First-principles data

Compound; Symmetry; Theory; Remark; Total magnetic moment [μB per formula unit]
UZr2C3; Immm; r2SCAN meta-GGA; -; 0.00
Mn2FeAl3; P4/mmm; optB86b-vdW; -; 4.12
Nb9Se; P21/m; r²SCAN+rVV10; -; 0.00
Ti24BeZn11O60; Imm2; r2SCAN meta-GGA; -; 0.00
Fe2Sr2OS2F2; I4/mmm; HSE06 hybrid DFT; other calculations of this phase find no net moment; 8.00
2H-ScCuO2; P63/mmc; r2SCAN meta-GGA; -; 0.00
RuTl2Cl2Br4; C2/m; BLYP+SOC; another spin order may be lower; 1.97
Fe2SrBa3O9; P-3m1; r2SCAN meta-GGA; -; 0.00
ZrNi3O5; P4/mmm; r²SCAN+U; the magnetic order is undecided; 0.00
NiAlF5; Immm; PBEsol+U; other calculations of this phase find no net moment; 2.00
GdYF6; P-3; r2SCAN meta-GGA; the magnetic order is undecided; 7.00
VZrS4; Cm; HSE06+D3(BJ); another spin order may be lower; 1.01
Ga3MnO6; P1; r²SCAN+U; the magnetic order is undecided; 0.00
Rb2SiF6; P-3m1; HSE06 hybrid DFT; -; 0.00
CoZr6As2; P-62m; r2SCAN meta-GGA; -; 0.00
RuSc16Bi15S48; R3; r2SCAN meta-GGA; the magnetic order is undecided; 5.00
Fe6GeAs; R-3m; DFT (PBEsol); another spin order may be lower; 9.80
MnF; P-4m2; r²SCAN+U+rVV10; -; 0.00
BaSi3P2Se4; P21; r²SCAN+rVV10; -; 0.00
EuSiN2; P3m1; DFT (PBEsol); another spin order may be lower; 6.95
AlMn8Hf3; P3m1; r2SCAN meta-GGA; -; 0.00
Au3Pt13Zr4; C2/m; r2SCAN meta-GGA; -; 0.00
Mn4SrRb2P4; Amm2; r²SCAN+rVV10; -; 0.00
Ti6N5; P63/mcm; r2SCAN meta-GGA; -; 0.00